According to r²SCAN+rVV10 with HSE06 band edges, monolayer calcium iodide stacked on monolayer phosphorene (remark: this method failed a lab check: barrier for holes) has a hole barrier from the lower sheet into the upper of 1.72 eV.
At the r²SCAN+rVV10 with HSE06 band edges level, CH on PtSe2 (remark: this method failed a lab check: barrier for holes) shows a hole barrier from the lower sheet into the upper of -0.416 eV.